Computed values

Formula & Space group & Method & Remark & Result \\
\hline
TlSrPuBr6 & P-31c, No. 163 & r²SCAN+rVV10 & - & energy above the convex hull 65 meV atom⁻¹; E_coh per atom 3.71 eV per atom; density ρ 4.92 g/cm3; SOC-corrected formation energy -1.801 eV per atom \\
AmSiF7 & P21, No. 4 & DFT (r2SCAN) & - & energy above the convex hull 0.0 meV atom⁻¹; E_coh per atom 5.14 eV per atom; density ρ 5.65 g/cm3; SOC-corrected formation energy -3.693 eV per atom \\
Rb3Mn2Br4Cl3 & Immm, No. 71 & r²SCAN+U+rVV10 & - & energy above the convex hull 10 meV atom⁻¹; density ρ 3.65 g/cm3 \\
C17H12Cl2N2O2S2 & P-1, No. 2 & r²SCAN+rVV10 & - & energy above the convex hull 325 meV atom⁻¹; E_coh per atom 5.03 eV per atom; density ρ 1.65 g/cm3 \\
KCuAsCl6 & C2 & r²SCAN+rVV10 & - & energy above the convex hull 65 meV atom⁻¹; E_coh per atom 2.91 eV per atom; density ρ 2.70 g/cm3 \\
AgInF6 & R-3 & DFT (r2SCAN) & - & energy above the convex hull 41 meV atom⁻¹; E_coh per atom 3.26 eV per atom; density ρ 5.03 g/cm3 \\
K3NdPm2Te6 & C2/m & r²SCAN+rVV10 & 4f levels left out & energy above the convex hull 0.0 meV atom⁻¹; density ρ 4.98 g/cm3; SOC-corrected formation energy -1.661 eV per atom \\
K4Ti3S14 & C2/c, No. 15 & DFT (r2SCAN) & - & energy above the convex hull 0.0 meV atom⁻¹; E_coh per atom 3.96 eV per atom; density ρ 2.44 g/cm3 \\
Cs4Rb2AuO & Cm, No. 8 & DFT (r2SCAN) & - & energy above the convex hull 56 meV atom⁻¹; E_coh per atom 1.79 eV per atom; density ρ 2.89 g/cm3; SOC-corrected formation energy -0.469 eV per atom \\
KTl2RhCl6 & P21/c & r²SCAN+rVV10 & - & energy above the convex hull 33 meV atom⁻¹; E_coh per atom 3.25 eV per atom; density ρ 4.67 g/cm3; SOC-corrected formation energy -1.281 eV per atom \\
Cu2InGaTe4 & I-4, No. 82 & r²SCAN+rVV10 & - & energy above the convex hull 4 meV atom⁻¹; E_coh per atom 3.32 eV per atom; density ρ 6.02 g/cm3; SOC-corrected formation energy -0.315 eV per atom \\
Pm5Re2O12 & C2/m, No. 12 & DFT (r2SCAN) & 4f levels left out & energy above the convex hull 15 meV atom⁻¹; density ρ 7.94 g/cm3; total magnetization excluding 4f moments 0.00 μB per formula unit; SOC-corrected formation energy -3.068 eV per atom \\